Calculated properties

Lu5GaS9 [P-1], Lu vacancy, site 2i at 0.25 0.49 0.01 by r2SCAN with HSE06 band edges (remark: further charges may be stable) → N_unpaired (q = +1) 0.00, N_unpaired (q = -2) 1, N_unpaired (q = -3) 0.00
CsBa2Ta3O10 [P4/mmm], N on O's site, site 2e at 0 0.5 0.5 by r2SCAN with HSE06 band edges (remark: further charges may be stable) → N_unpaired (q = 0) 1, N_unpaired (q = -1) 0.00
RbSbS2 [P-1], S on Sb's site, site 2i at 0.31 0.42 0.85 by r2SCAN+rVV10 with HSE06 band edges → N_unpaired (q = +1) 0.00, N_unpaired (q = 0) 1, N_unpaired (q = -1) 0.00
Sb2S3 (diantimony trisulfide) [#12], Mn substitutional on Sb, site 4i at 0.25 0 0.68 by r2SCAN+rVV10 with HSE06 band edges → N_unpaired (q = +1) 3, N_unpaired (q = 0) 4, N_unpaired (q = -1) 5, N_unpaired (q = -2) 4, N_unpaired (q = -3) 5
ordered MgSn0.5Ge0.5N2 [#31], C substitutional on N, site 4b at 0.23 0.82 0.11 by r2SCAN with HSE06 band edges (remark: further charges may be stable) → N_unpaired (q = +3) 0.00, N_unpaired (q = 0) 1, N_unpaired (q = -1) 0.00